| Crystal | Space group | Case | measured | Method | Remark | Result |
|---|---|---|---|---|---|---|
| CuAu-I-type GaSb0.5As0.5 | - | point defect As_{Ga} | - | r²SCAN+rVV10 with HSE06 band edges | further charges may be stable | transition level above valence band (+1/0) 0.27 eV; transition level below conduction band (+1/0) 0.40 eV |
| TiV4W5 | P4/mmm | - | - | DFT-r2SCAN | - | electrons per atom (filled shells, Ti 3d) 2.9; band centre from the Fermi level (filled shells, Ti 3d) -1.45 eV; electrons per atom (filled shells, V 3d) 3.9; band centre from the Fermi level (filled shells, V 3d) -1.60 eV; electrons per atom (filled shells, W 5d) 5.1; band centre from the Fermi level (filled shells, W 5d) -2.10 eV |
| tetragonal tantalum phosphide | I4_1md, #109 | - | - | DFT-PBEsol | - | formation energy -1.03 eV/atom |
| SmZn2Ge2 | I4/mmm | - | - | PET-OMat-S (machine-learned potential) | doubtful: it relaxed to a cell whose proportions differ from the given one's by over 8%; without LO-TO splitting | highest zone-center phonon 221 cm-1 |
| triclinic Tl2Cs5Br12 | P-1, #2 | - | - | r²SCAN+rVV10 | - | mean Bader basin volume (Cs) 39.9 Å³; mean Bader basin volume (Tl) 23.3 Å³; mean Bader basin volume (Br) 42.0 Å³ |
| tetragonal PdSrLi | P4/nmm, #129 | - | - | DFT-r2SCAN | - | field gradient Vzz (Li) 0.03 ×10²¹ V/m²; field gradient Vzz (Sr) 1.06 ×10²¹ V/m²; field gradient's asymmetry (Sr) 0.00; quadrupole coupling size (Sr) 7.82 MHz; highest NQR line (Sr) 1.30 MHz; field gradient Vzz (Pd) -5.63 ×10²¹ V/m² |
| monoclinic C4H2CoN2O5S | P2_1, #4 | - | - | r²SCAN+rVV10 | - | electrons per atom (filled shells, Co 3d) 7.2; band centre from the valence band top (filled shells, Co 3d) -1.89 eV; electrons per atom (filled shells, C 2p) 2.0; band centre from the valence band top (filled shells, C 2p) -6.86 eV; electrons per atom (filled shells, O 2p) 4.8; band centre from the valence band top (filled shells, O 2p) -4.56 eV |
| CuO | P42/mmc | S substituting for O, 1 in 16 | - | GAM | doubtful: a missing or small moment may come from starting with too little spin, or none | density of states within about 0.4 eV of the Fermi level 0.582 states/eV per atom |
| RaAl4S7 | Pmn21 | - | - | DFT-r2SCAN | - | energy above hull 0.0 meV/atom; cohesive energy 4.58 eV/atom; density 3.30 g/cm³; formation energy with spin-orbit coupling -1.533 eV/atom |
| tetragonal Ir3RuSc4 | I4/mmm, #139 | - | - | DFT-PBEsol | - | volume 16.1 Å³/atom |
| SrPdPt | Imma | (001) surface, ending in half a plane of Sr over 2 Pd and, on the other side, ending in half a plane of Sr over 2 Pt | - | DFT-r2SCAN | - | mean surface energy 1.13 J/m²; mean tensile surface stress averaged over directions 1.5 N/m |
| SiSSe | C2/m | at 3 GPa | - | HSE06+D3 | - | calculated smallest direct gap 3.522 eV |
| hexagonal Sn2Ga3IrSc3 | P-62m, #189 | - | - | DFT-r2SCAN | metallic, and in good metals electrons carry most of the heat | bulk over shear modulus 1.67; longitudinal sound speed 4.73 km/s; transverse sound speed 2.73 km/s; mean sound speed 3.03 km/s; Debye temperature 335 K; minimum lattice thermal conductivity 0.78 W/(m K) |
| monoclinic ordered BeSiAs0.5P1.5 | C2, #5 | conduction electrons | - | r²SCAN + SOC | - | Seebeck coefficient at 900 K (doping 1e+18 per cm³) -607 μV/K; Seebeck coefficient at 900 K (doping 1e+19 per cm³) -412 μV/K; Seebeck coefficient at 900 K (doping 1e+20 per cm³) -233 μV/K; Seebeck coefficient at 900 K (doping 1e+21 per cm³) -104 μV/K |
| rhombohedral ZnAu2Sb | R3m, #160 | - | - | HISS+SOC | - | volume 20.5 Å³/atom |
| monoclinic RuOsP4 | P2/m, #10 | - | - | DFT-HSE06 | - | lattice constant a 5.087 Å; lattice constant b 2.888 Å; lattice constant c 5.884 Å |
| triclinic SnAu2K2S4 | P-1, #2 | conduction electrons | - | r²SCAN + SOC | - | Seebeck coefficient at 900 K (doping 1e+18 per cm³) -576 μV/K; Seebeck coefficient at 900 K (doping 1e+19 per cm³) -379 μV/K; Seebeck coefficient at 900 K (doping 1e+20 per cm³) -199 μV/K; Seebeck coefficient at 900 K (doping 1e+21 per cm³) -92 μV/K |
| rhombohedral Bi2CaO4 | R3m, #160 | - | - | DFT-r2SCAN | has imaginary modes; without LO-TO splitting | highest zone-center phonon 526 cm-1 |
| YNb0.25Ta0.75O4 | C2/c, #15 | disordered solid solution | - | DFT-HSE06 | - | calculated band gap with spin-orbit coupling 5.38 eV; calculated least direct gap 5.73 eV; calculated gap bowing 1.36 eV |
| tetragonal InPTe4 | P-42c, #112 | - | - | r²SCAN+rVV10 | - | elastic constant (C11) 40.2 GPa; elastic constant (C12) 3.1 GPa; elastic constant (C13) 8.8 GPa; elastic constant (C33) 21.6 GPa; elastic constant (C44) 7.5 GPa; elastic constant (C66) 1.0 GPa |
| monoclinic MgCu2SiTeSe3 | Cm, #8 | - | - | r²SCAN + SOC | The undoped crystal's own electrons and holes change the coefficient by 10 μV/K or more up to 10¹⁸ per cm³ at 900 K, and the second set's often at heavier doping and lower temperature too. Those values hang on the gap, and on giving electrons and holes the same relaxation time. r2SCAN usually makes a gap too narrow. HSE06 gives these bands a gap of 1.70 eV | undoped conductivity over relaxation time (best conducting, 600 K) 0.00013 ×10¹⁸ per Ω m s; undoped conductivity over relaxation time (best conducting, 900 K) 0.0093 ×10¹⁸ per Ω m s; undoped conductivity over relaxation time (second, 600 K) 0.00011 ×10¹⁸ per Ω m s; undoped conductivity over relaxation time (second, 900 K) 0.0073 ×10¹⁸ per Ω m s; undoped conductivity over relaxation time (third, 600 K) 8.6e-05 ×10¹⁸ per Ω m s; undoped conductivity over relaxation time (third, 900 K) 0.0058 ×10¹⁸ per Ω m s |
| tetragonal Bi2GdO4F | P4/mmm, #123 | - | - | DFT-r2SCAN | - | electron mass (in the ab plane) 0.26 m_e; electron mass (along c) 0.39 m_e |
| monoclinic ordered Al0.75Ga0.25P0.25Sb0.75 | Pm, #6 | - | - | DFT-HSE06 | doubtful: it includes the strain energy of another functional's geometry | energy of mixing from Ga4PSb3 and Al4PSb3 in the R3m structure 13.62 meV/atom |
| FeTiAsO6 | P-31c | - | - | r²SCAN+U | - | nearest neighbours (As–O) 1.83 Å; nearest neighbours (Ti–O) 1.95 Å; nearest neighbours (Fe–O) 2.07 Å |
| rhombohedral LaCsSeS | R3m, #160 | - | - | r²SCAN+rVV10 | - | mean Bader basin volume (Cs) 38.5 Å³; mean Bader basin volume (La) 22.2 Å³; mean Bader basin volume (Se) 39.5 Å³; mean Bader basin volume (S) 35.8 Å³ |
| Cu2(PO4)F | C2/c | - | - | DFT-r2SCAN | - | elastic constant (C11) 216 GPa; elastic constant (C12) 102 GPa; elastic constant (C13) 93.7 GPa; elastic constant (C22) 267 GPa; elastic constant (C23) 73.7 GPa; elastic constant (C33) 181 GPa |
| Ba2Al6BiSb | Amm2 | - | - | DFT-PBEsol | without LO-TO splitting | highest zone-center phonon 324 cm-1 |
| rhombohedral Co17Th2 | R-3m, #166 | - | magnetic anisotropy constant = -0.53 MJ/m³ (298 K), saturation moment per atom = 1.27 μB (Th2Zn17 type, 0 K) | r²SCAN + SOC | - | magnetic anisotropy constant 0.94 MJ/m³; magnetic anisotropy energy 0.084 meV per magnetic atom; magnetic anisotropy field 1.9 T; magnetic hardness parameter 0.86; bound on the energy product 318 kJ/m³; spin magnetisation 1.26 T |
| tetragonal ordered ZnSe0.5S0.5 | P-4m2, #115 | - | - | r²SCAN with HSE06 band edges | - | p type limit above valence band -0.42 eV; n type limit below conduction band -0.06 eV |
| SrFe2OS2 | Pmmn | - | - | DFT-r2SCAN | - | magnetic moment 0.00 μB/atom |
| cubic ordered Ga0.25Al0.75Sb | P-43m, #215 | - | - | r²SCAN and r²SCAN+rVV10 | - | largest Pockels coefficient 3.15 pm/V; largest n3r 118 pm/V; largest n3r over the permittivity along the field 9.49 pm/V; refractive index 3.35 |
| monoclinic Cu3Y3Si | C2/m, #12 | - | - | DFT-r2SCAN | - | states at the Fermi level 0.65 per eV per atom |